DFT results

[r2SCAN meta-GGA] Sc4Y2Si6O21 in C2, no. 5: density = 3.63 g/cm³, energy above competing phases = 3 meV/atom, cohesive energy = 6.85 eV/atom
[DFT (PBEsol)] SnYb in P4/mmm, no. 123: density = 9.54 g/cm³, energy above competing phases = -36 meV/atom, states at Fermi level = 0.65 per eV per atom
[r2SCAN meta-GGA] B2 MgY: states at the Fermi level per eV per atom of its element (Y 4d) = 1.86
[HSE06 hybrid DFT] α-quartz SiO2, F–F complex (F_i–F_i): net spin moment (charge -2) = 0 μB
[GW (G0W0 from PBEsol)] ScCd3AlO6 in R3m: calculated smallest direct gap = 1.878 eV
[r2SCAN+rVV10] Pnma CaTiO3(100) on P-43m Cu3VS4(110): work of separation = 0.922 J/m², shortest distance across = 1.90 Å, interface dipole = -0.0468 eV
[r2SCAN shifted to the HSE06 gap] Cu3Ba2F10 in C2/m, no. 12: refractive index at 589 nm (at 43° from a) = 1.61, refractive index at 589 nm (at 22° from c) = 1.62, refractive index at 589 nm (along b) = 1.62
[r2SCAN+U] PuPbLiCl6 in P-31c, no. 163: formation energy = -1.98 eV per atom
[r2SCAN meta-GGA] ordered Nb3In0.25Ga0.75 in Pmmm, no. 47: field gradient Vzz (In) = -1.70 ×10²¹ V/m², field gradient's asymmetry (In) = 0.77, quadrupole coupling size (In) = 31.7 MHz, highest NQR line (In) = 5.02 MHz
[HSE06 hybrid DFT] AgCu9 in P4/mmm, (110) surface, 7.3 Å film: density of states within about 0.2 eV of the Fermi level = 0.269 states/eV per atom
[r2SCAN meta-GGA] YCoOs in Imma: largest spin moment within a sphere = 1.64 μB, mean spin splitting in the top 1 eV of filled states = 0.241 eV, mean spin splitting in the bottom 1 eV of empty states = 0.18 eV, largest spin polarisation of a current = 72 %, best other order less best altermagnet = 26 meV per magnetic atom
[r2SCAN+rVV10] Ge0.12Sb0.48Te0.4 glass (remark: a learned potential made the glass; this method failed its lab check; its conductivities tend to be low): Allen-Feldman thermal conductivity at 300 K = 0.151 W/(m K), thermal diffusivity at 300 K = 0.125 mm²/s
[DFT (PBEsol)] Sn2GeSiP4 in I-4: density of states within about 0.2 eV of the Fermi level = 0.159 states/eV per atom
[OFR2] PtPdAl in Pnma, neutral Al vacancy, 24-atom cell: density of states within about 0.4 eV of the Fermi level = 0.384 states/eV per atom
[PET-OMAD-S (machine-learned potential)] In4RhIr3 in Im-3m, no. 229 (remark: doubtful: the cell is unstable against strain in DFT): shear modulus (Hill average) = 30.38 GPa, Young's modulus (Hill average) = 86.23 GPa, Poisson's ratio (Hill average) = 0.419
[r2SCAN meta-GGA] BeS in R3m, no. 160 (remark: without LO-TO splitting): highest zone-center phonon frequency = 673 cm⁻¹